Calculated properties

Q: What does r²SCAN+rVV10 give for amorphous Hf$_{0.79}$Al$_{0.21}$O$_{1.7}$N$_{0.13}$ (remark: a learned potential made the glass; this method failed its lab check; its conductivities tend to be low)?
A: The κ$_{AF}$ at 300 K is 0.838 W m-1 K-1 and the thermal diffusivity at 300 K is 0.331 mm²/s.

Q: What does HSE give for Br$_2$Cl$_4$Fr$_2$Po (I4/mmm)?
A: The theoretical E$_{gap}$ is 3.54 eV.

Task: estimate the AM05 result for ordered Mg$_{0.5}$Hg$_{0.5}$Te (Pmn2$_1$).
Answer: lowest optical-branch frequency at the BZ center (negative for an imaginary mode) 23.92 cm⁻¹

Q: What does r²SCAN+rVV10 give for Sr3BiS4 (I4/mmm)?
A: The Sr 4d contribution to N(E$_F$) in states per eV per Sr atom is 0.005, the Bi 6s contribution to N(E$_F$) in states per eV per Bi atom is 0.009, the Bi 6p contribution to N(E$_F$) in states per eV per Bi atom is 0.65 and the S 3p contribution to N(E$_F$) in states per eV per S atom is 0.045.

Task: estimate the r²SCAN+rVV10 with HSE06 band edges result for the zirconium self-interstitial in β-BrNZr (growth conditions most conducive to defect formation) (remark: further charges may be stable).
Answer: formation energy ΔE$_f$ with the Fermi level at the center of the bandgap 0.43 eV

Q: What does r²SCAN give for Ba$_6$Gd$_2$O$_{18}$W$_3$ (R$\bar{3}$m)?
A: The electric field gradient V$_{zz}$ at Gd is 1.33 ×10²¹ V/m², the (V$_{xx}$ − V$_{yy}$)/V$_{zz}$ at the Gd site is 0.00, the modulus of the gadolinium nuclear quadrupole coupling e²Qq/h is 40.9 MHz and the highest-frequency Gd NQR line is 20.5 MHz.

Q: What does r²SCAN give for Na$_4$O$_8$PtSc$_3$ (C2/m)?
A: The distance to the convex hull is 69 meV/atom, the cohesive energy is 5.36 eV/atom, the ρ is 4.90 g/cm^3, the energy of formation including the spin-orbit interaction is -2.560 eV/atom and the binding energy per atom relative to free atoms (SOC included) is 5.32 eV/atom.

Q: What does r²SCAN+rVV10 with HSE06 band edges give for a fluorine-on-sulfur substitution in rock-salt BaS (Fm$\bar{3}$m) (growth conditions most conducive to defect formation)?
A: The defect formation energy at the valence band maximum (q = +1) is -2.25 eV and the defect formation energy at the valence band maximum (q = 0) is 0.83 eV.

Q: What does r²SCAN give for F$_6$HfInRb (P$\bar{3}$1c)?
A: The Hf 5d orbital occupancy per atom is 1.5, the barycentre of the filled part of the Hf 5d band referenced to the valence band edge E$_v$ is -5.01 eV, the F 2p orbital occupancy per atom is 5.6 and the barycentre of the filled part of the F 2p band referenced to the valence band edge E$_v$ is -4.04 eV.

Task: estimate the r²SCAN result for the complex formed by an aluminum-on-boron substitution and boron on the nitrogen site in hexagonal BN (remark: Al_B–B_N(+4) may not be converged; Al_B–B_N(+3) may not be converged).
Answer: (+4/+3) transition level above the valence band -0.50 eV

Q: What does r²SCAN give for Lu$_2$O$_7$Si$_2$ (Fd$\bar{3}$m)?
A: The ρ is 7.957 g/cm^3, the nearest-neighbor distance averaged over all atoms is 1.882 Å, the lattice constant a is 9.528 Å and the avg. NN distance at the Lu site (2 neighbors) is 2.063 Å.
Experimentally, Lu2O7Si2 (thortveitite type, monoclinic, C2/m) has a density of 6.23 g/cm³.

Task: estimate the r²SCAN result for a zinc-on-palladium substitution (site 4 of 5) in CuMnPd$_{14}$ (P4/mmm) (substituted fraction x = 1/28).
Answer: average DOS within approximately ±0.4 eV of the Fermi level 1.101 states/eV per atom, spin polarization around the Fermi energy -10.77 % and highest spin moment of any atom 4.227 μ_B

Task: estimate the r²SCAN+rVV10 result for F$_6$NaPa (P4$_2$/m).
Answer: ρ 5.61 g/cm^3, energy above the convex hull of competing phases -49 meV/atom and cohesive energy 5.53 eV/atom

Q: What does r²SCAN+U give for CaMnO$_8$Se$_2$ (I$\bar{4}$m2)?
A: The mean Mn spin moment together with the spin it induces in its surroundings is 5 μ_B.

Q: What does r²SCAN give for CuO (R3m)?
A: The theoretical E$_{gap}$ is 0.00 eV.

Q: What does r²SCAN+rVV10 give for amorphous C$_{81}$H$_{19}$ (2.482 g/cc) (remark: a learned potential made the glass)?
A: The isotropic pressure is 7.2 GPa.

Q: What does r²SCAN give for BaIn$_2$Sn$_3$ (P6/mmm)?
A: The N(E$_F$) is 0.50 per eV per atom.

Q: What does r²SCAN give for La$_2$S$_3$Se$_2$TeTl$_3$Y (P1)?
A: The mean high-frequency relative permittivity is 6.943 and the n$_{avg}$ (long-wavelength limit, mean over directions) is 2.635.

Task: estimate the r²SCAN+rVV10 with HSE06 band edges result for I4/mmm Sr4As2O(101) on P63/mmc LaSeF(0001).
Answer: valence band step from the substrate to the film 1.68 eV and conduction band step from the substrate to the film 0.98 eV

Task: estimate the r²SCAN+rVV10 with HSE06 band edges result for interstitial Mn in zinc-blende InP (F-43m) (remark: further charges may be stable).
Answer: (+2/+1) double donor level above the valence band 1.36 eV and (+2/+1) double donor level below the conduction band 0.06 eV

Task: estimate the r²SCAN with HSE06 band edges result for a thulium-on-cerium substitution in fluorite CeO$_2$ (growth conditions most conducive to defect formation) (remark: further charges may be stable).
Answer: defect formation energy at the valence band maximum (q = -1) 2.44 eV

Task: estimate the HSE06 + SOC result for Cu$_2$GeSTe$_3$Zn (Cm).
Answer: smallest principal electron effective mass 0.21 m0, largest principal electron effective mass 0.31 m0, electron density-of-states effective mass 0.24 m0, N$_c$ at 300 K 3e+18 per cm³, m$_h$ 0.37 m0 and effective mass of holes m$_h$ along the lowest-mass direction 0.18 m0

Task: estimate the LDA result for the Cu3Au-type MnPt$_3$ (311) surface (4.7 Å thick film).
Answer: average DOS within approximately ±0.2 eV of the Fermi level 1.178 states/eV per atom, spin polarization around the Fermi energy 26.93 % and highest spin moment of any atom 3.824 μ_B

Q: What does r²SCAN give for C$_2$Nb$_3$P$_2$V (P3m1)?
A: The worst-axis resistivity scaling figure of merit ρ$_0$ × λ is 14.4 ×10⁻¹⁶ Ω m².